Calculated properties

SrAu4Sb (F-43m)
functional: PBEsol
unit cell volume: 503.1 Å³
number of atoms in the cell: 24

Tl2SiBrI5 (I4mm)
functional: r2SCAN
conventional cell volume (Z = 2): 670.9 Å³
volume per atom: 37.27 Å³

ordered Ba0.5Ca0.5P (P-6m2)
functional: r2SCAN
cell volume (4 atoms): 116.5 Å³

B1 cadmium monoxide
functional: PBEsol
volume of the unit cell (8 atoms): 103.2 Å³
volume per atom: 12.90 Å³

CsCl-type FeCo
functional: PBE
volume of the conventional unit cell: 22.95 Å³
number of atoms in the cell: 2

NbV4Mn5 (P4/mmm)
functional: r2SCAN
volume of the unit cell: 121.5 Å³
number of formula units Z: 1

SrV2Cl6 (P-31m)
functional: r²SCAN+U
unit cell volume: 227.7 Å³
number of atoms in the cell: 9

Cr12P7 (P-6)
functional: r2SCAN
unit-cell volume (19 atoms): 243.0 Å³

TiNi3Zn2 (P4/mmm)
functional: r2SCAN
unit cell volume: 72.71 Å³
number of atoms in the cell: 6
volume per atom: 12.12 Å³

HfTi2Mg (P4/mmm)
functional: HSE06
cell volume V: 76.13 Å³
number of formula units Z: 1
volume per atom: 19.03 Å³

Fe8SbAs3 (I4mm)
functional: HSE06
conventional cell volume: 364.7 Å³
number of formula units Z: 2

ordered Hf0.5Ti0.5N (P4/mmm)
functional: PBE
cell volume: 43.07 Å³
number of atoms in the cell: 4

Tl2Ag2SeTe (P-6m2)
functional: LDA
conventional cell volume: 150.8 Å³
number of formula units Z: 1

Ta2CSi (Pmm2)
functional: LDA
volume of the conventional unit cell: 56.03 Å³
number of formula units Z: 1
volume per atom: 14.01 Å³

cubic rubidium tetrahydridoborate (F-43m)
functional: BLYP
cell volume: 368.2 Å³
number of atoms in the cell: 24

LiRu9 (P-6m2)
functional: r2SCAN
unit cell volume: 136.0 Å³
number of atoms in the cell: 10

Ta2Pt2SiGe (Pm)
functional: MACE-MPA-0 (machine-learned potential)
unit cell volume: 97.40 Å³
number of atoms in the cell: 6

1T-Li2MnO2
functional: LDA
unit cell volume (Z = 1): 44.53 Å³

C18H18Br2N2O2 (P-1)
functional: rVV10
volume of the conventional unit cell (Z = 1): 420.2 Å³

KAsH2 (Imm2)
functional: r2SCAN
unit cell volume: 173.6 Å³
number of atoms in the cell: 8

Ca3Sc4Bi4 (Immm)
functional: r2SCAN
volume of the unit cell: 639.3 Å³
number of atoms in the cell: 22
volume per atom: 29.06 Å³

Zr3InN4 (Pm-3m)
functional: SevenNet-l3i5 (machine-learned potential)
conventional cell volume (Z = 1): 100.5 Å³

Re2Sn3Te10 (P-3m1)
functional: BEEF-vdW
cell volume V (Z = 1): 462.8 Å³

SrRu2O6 (P-31m)
functional: r2SCAN
volume of the conventional unit cell: 122.3 Å³
number of formula units Z: 1
volume per atom: 13.59 Å³